Calculated properties

molybdenum nickel phosphide (Mo9Ni7P6) (P-1)
functional: r²SCAN
resistivity times mean free path along worst axis: 28.8 ×10⁻¹⁶ Ω m²

silver aluminum indium selenide (AgAl3In2Se8) (P-4)
functional: PET-OMAD-S+D3(BJ) (machine-learned potential)
transverse speed of sound in a polycrystal: 1.958 km/s
elastic Debye temperature: 224.3 K

IrAsTe (P21/c), (001)-oriented surface, 12.4 Å thin film
functional: HISS+SOC
calculated smallest direct gap: 1.030 eV

Mg2Co3Ga (R-3m)
functional: AM05
remark: doubtful: it includes the strain energy of another functional's geometry
formation energy: -0.11 eV/atom

P21/m Nb2Se3(10-1) on Cmcm MgTi2O5(110)
functional: r²SCAN+rVV10
shortest distance across: 2.45 Å
interface dipole: 0.09 eV

Cu2PdAsSe4 (I-4)
functional: r²SCAN
states at the Fermi level: 0.59 per eV per atom

PtP2O6 (Pmna), (010)-oriented surface, terminated by half a layer of Pt, with 2 O beneath, from the bulk band edges
functional: r²SCAN
surface electron affinity: 5.04 eV

magnesium titanium nitride (MgTiN2) (R-3m)
functional: r²SCAN
distance to the next valence band: 0.00 eV

calcium zinc nitride (Ca2ZnN2) (I4/mmm)
functional: r²SCAN
electron density of states mass: 4.9 m_e
effective density of conduction states at 300 K: 2.7e+20 per cm³
distance to the next conduction band: 2.87 eV
hole mass: 1.1 m_e
hole density of states mass: 2.1 m_e
effective density of valence states at 300 K: 7.7e+19 per cm³

GaAl4BP6 (Cm)
functional: PET-MAD-S 1.6+D3(BJ) (machine-learned potential)
formation energy: -0.52 eV/atom

potassium niobium phosphide (K7NbP4) (Pmn21)
functional: r²SCAN+rVV10
field gradient Vzz (Nb): 1.31 ×10²¹ V/m²
field gradient's asymmetry (Nb): 0.42
quadrupole coupling size (Nb): 10.1 MHz
highest NQR line (Nb): 1.66 MHz

MgCd4Te5 (R3m), +2.25% uniaxial strain along [1-100]
functional: r²SCAN+rVV10
volume: 34.6 Å³/atom

magnesium titanium oxide (Mg6TiO8) (Fm-3m), nitrogen dopant on an oxygen site (N_O), 24e (0.23, 0, 0), under optimal growth conditions for forming this defect
functional: r²SCAN with HSE06 band edges
formation energy with Fermi level in mid gap: 2.44 eV

silver copper neptunium oxide (Ag2CuNpO6) (C2/m)
functional: r²SCAN+U
resistivity times mean free path along worst axis: 72.8 ×10⁻¹⁶ Ω m²
spin polarisation of current: 85 %

Sc4RhIn3 intermetallic (P4/mmm)
functional: r²SCAN
resistivity times mean free path along worst axis: 27.2 ×10⁻¹⁶ Ω m²

P4/mbm V3B2(100) deposited on F-43m AlSb(110)
functional: r²SCAN+rVV10
remark: this method failed a lab check: work of separation
work of separation: 2.94 J/m²

cesium rhodium uranium sulfide (CsRhUS3) (Cmcm)
functional: r²SCAN+rVV10
magnetic moment: 0.00 μB/atom

zircon-type scandium orthoarsenate, (110)-oriented surface, 4.8 Å thin film
functional: PBEsol
surface energy: 0.80 J/m2

Cu2PS4 (I-42m)
functional: r²SCAN
density: 3.49 g/cm³

BaLa2SnOS (P4/nmm)
functional: PBEsol
bulk modulus: 59 GPa

scandium indium gallium nitride (ScIn3GaN5) (Imm2), (100)-oriented surface, 3.4 Å thin film
functional: PBEsol
remark: doubtful: the cells may differ in a second way, such as a distortion that only some of them made, so their differences needn't come from the stated change
surface energy: 1.07 J/m2

ZnSe(110)/Al interface
functional: r²SCAN
interface energy: 0.355 J/m²

Sr2CoO4 (I4/mmm)
functional: r²SCAN
magnetisation: 0.26 T

monocarbonate AFm (Ca4Al2(CO3)(OH)12·5H2O)
functional: r²SCAN and r²SCAN+rVV10
highest polar longitudinal frequency: 3837 cm-1

Ca4AuGa (C2/c)
functional: r²SCAN
calculated band gap with spin-orbit coupling: 0.00 eV

cesium vanadium sulfide (CsV4S8) (C2)
functional: r²SCAN
formation energy: -1.18 eV/atom

inverse perovskite Dy3InN, (111)-oriented surface, terminated by half a layer of N, with Dy3In beneath
functional: r²SCAN
surface energy: 1.52 J/m2

AgZn3Al intermetallic (Cm)
functional: r²SCAN
interband ε2 (3 eV): 13
interband ε2 (5 eV): 2.2

Ga4V2O9 (P-3c1)
functional: r²SCAN+U
largest atomic moment: 1.53 μB
magnetisation: 0.00 T
lead of parallel spins over the best other order: -3 meV per magnetic atom

copper hafnium sulfide (Cu2HfS3) (C2/m)
functional: r²SCAN
energy above hull: 8 meV/atom
cohesive energy: 4.85 eV/atom
density: 5.98 g/cm³
formation energy with spin-orbit coupling: -1.015 eV/atom

magnesium cadmium telluride (MgCd7Te8) (F-43m)
functional: r²SCAN+rVV10
bulk modulus: 42 GPa

Gd(NH3)Br3 (P-1)
functional: r²SCAN+rVV10
nearest neighbours (N–H): 1.02 Å
nearest neighbours (Gd–N): 2.45 Å
nearest neighbours (H–Br): 2.48 Å
nearest neighbours (Gd–Br): 2.73 Å